Simulation summary

compound & space group & system & method & remark & result & experiment \\
\hline
CsRb$_{3}$Np$_{2}$Te$_{6}$ & C2/m & - & r²SCAN+rVV10 & - & computed band gap with spin-orbit coupling 0.00 eV & - \\
La2BiH2I & P-3m1 & - & r²SCAN shifted to the HSE06 gap with spin–orbit coupling & - & refractive index at 589 nm (across c) 3.16; refractive index at 589 nm (along c) 3.58 & - \\
GaBi & P-1 & - & r²SCAN+rVV10 & - & computed band gap 0.00 eV & - \\
ilmenite-type ZnTiO$_{3}$ & - & uniaxial strain ∥ [0001]: +1.5% & PBEsol & - & lowest optical phonon at the zone centre (negative if imaginary) 131.0 cm⁻¹; mean electronic relative permittivity 5.874; long-wavelength refractive index (mean over directions) 2.424; birefringence (extraordinary less ordinary index) -0.220 & - \\
Fr$_{2}$KAmF$_{6}$ & Fm$\bar{3}$m & - & r²SCAN & - & site moments (Am) 5.37 μB & - \\
Sc$_{5}$As$_{4}$S & I4/m & point defect Sb$_{As}$, on 1 of 16 sublattice sites & r²SCAN+SOC & doubtful: it includes the strain energy of another functional's geometry & substitution energy 1.39 eV & - \\
Ca$_{3}$Co$_{4}$Si$_{4}$ & I$\bar{4}$3m & - & r²SCAN, intrinsic part, bands filled at 300 K & - & spin Hall conductivity in r2SCAN with the spin along its own flow 0 ħ/e S/cm; spin Hall conductivity in r2SCAN 301 ħ/e S/cm & - \\
ordered In$_{0.5}$Ga$_{0.5}$O & R$\bar{3}$m & - & r²SCAN with spin–orbit coupling & The undoped crystal's own electrons and holes change the coefficient by 10 μV/K or more up to 10¹⁹ per cm³ at 300 K, up to 10²⁰ at 600 K and up to 10²⁰ at 900 K, and the second set's often at heavier doping and lower temperature too. Those values hang on the overlap, and on giving electrons and holes the same relaxation time. r2SCAN can close a real gap. HSE06 gives these bands a gap of 0.05 eV & undoped carriers of each sign (300 K) 2.6e+19 per cm³; undoped carriers of each sign (600 K) 4.3e+19 per cm³; undoped carriers of each sign (900 K) 6.7e+19 per cm³ & - \\
tetragonal ZnGeAs$_{2}$ (101) covered by tetragonal GeO$_{2}$ (110) & - & - & r²SCAN+rVV10 with HSE06 band edges & - & valence offset (film less substrate) -3.42 eV; conduction offset (film less substrate) -0.69 eV & - \\
MgZnO2 & P4/mmm & -1% uniaxial strain along [110] & GW (G0W0 from r²SCAN) & - & computed band gap 3.88 eV & Mg0.5Zn0.5O (alloy): band gap 4.5 eV (film, metastable solid solution) \\
C$_{17}$H$_{10}$F$_{6}$N$_{2}$NiOS$_{2}$ & P$\bar{1}$ & - & r²SCAN+rVV10 & - & energy above hull 311 meV/atom; cohesive energy 5.10 eV/atom; density 1.92 g/cm³ & - \\
ordered AgSe$_{0.5}$S$_{0.5}$ & R$\bar{3}$m & - & r²SCAN+rVV10 & - & energy of formation -0.05 eV/atom & - \\